First-principles data

Within r2SCAN+U, CaCo4Cu3O12 in Im-3 is found to have a colour CIELAB (L*) of 66, a colour CIELAB (a*) of -4, a colour CIELAB (b*) of 3 and a colour CIELAB (C*) of 5.
Within DFT-r2SCAN, CS3Se2Y6 in C2/m is found to have a colour CIELAB (L*) of 57, a colour CIELAB (a*) of 29, a colour CIELAB (b*) of 16 and a colour CIELAB (C*) of 33.
Al2Ca4Mg in R-3m was studied in DFT-r2SCAN, where its colour CIELAB (L*) equals 74, its colour CIELAB (a*) equals -2, its colour CIELAB (b*) equals -9 and its colour CIELAB (C*) equals 9.
CuGa2Pd3 in Ibam was studied in DFT-r2SCAN, where its colour CIELAB (L*) equals 80, its colour CIELAB (a*) equals 2, its colour CIELAB (b*) equals 4 and its colour CIELAB (C*) equals 5.
AlBa2Cu in Amm2 was studied in DFT-r2SCAN, where its colour CIELAB (L*) equals 77, its colour CIELAB (a*) equals -1, its colour CIELAB (b*) equals 6 and its colour CIELAB (C*) equals 6.
BaCaNi in P21/m was studied in r2SCAN+rVV10, where its colour CIELAB (L*) equals 75, its colour CIELAB (a*) equals 5, its colour CIELAB (b*) equals -3 and its colour CIELAB (C*) equals 6.
Within DFT-r2SCAN, Hf4SiAs in P4/mcc is found to have a colour CIELAB (L*) of 77, a colour CIELAB (a*) of -1, a colour CIELAB (b*) of 6 and a colour CIELAB (C*) of 6.
GaPtZn in P4/nmm was studied in DFT-r2SCAN, where its colour CIELAB (L*) equals 91, its colour CIELAB (a*) equals -1, its colour CIELAB (b*) equals 12 and its colour CIELAB (C*) equals 12.
Within DFT-r2SCAN, LaPtGa in Pnma is found to have a colour CIELAB (L*) of 74, a colour CIELAB (a*) of 3, a colour CIELAB (b*) of 2 and a colour CIELAB (C*) of 3.
Ag2Ga9In3 in Immm was studied in DFT-r2SCAN, where its colour CIELAB (L*) equals 93, its colour CIELAB (a*) equals 0.00, its colour CIELAB (b*) equals 0.00 and its colour CIELAB (C*) equals 0.00.
Within DFT-r2SCAN, GaMg2Sr in P4/nmm is found to have a colour CIELAB (L*) of 86, a colour CIELAB (a*) of -3, a colour CIELAB (b*) of -1 and a colour CIELAB (C*) of 3.
Within DFT-r2SCAN, Ba2Rh2Si in C2/c is found to have a colour CIELAB (L*) of 75, a colour CIELAB (a*) of 1, a colour CIELAB (b*) of -2 and a colour CIELAB (C*) of 2.
BCoRh2Sc in P4/mmm was studied in DFT-r2SCAN, where its colour CIELAB (L*) equals 81, its colour CIELAB (a*) equals -4, its colour CIELAB (b*) equals 1 and its colour CIELAB (C*) equals 5.
Within DFT-r2SCAN, Ir3WY2 in P63/mmc is found to have a colour CIELAB (L*) of 78, a colour CIELAB (a*) of -2, a colour CIELAB (b*) of 2 and a colour CIELAB (C*) of 2.
HfP2Pd7 in I4/mmm was studied in DFT-r2SCAN, where its colour CIELAB (L*) equals 78, its colour CIELAB (a*) equals 1, its colour CIELAB (b*) equals 0.00 and its colour CIELAB (C*) equals 1.
Within DFT-r2SCAN, C2OSc6 in C2/m is found to have a colour CIELAB (L*) of 65, a colour CIELAB (a*) of 9, a colour CIELAB (b*) of 5 and a colour CIELAB (C*) of 10.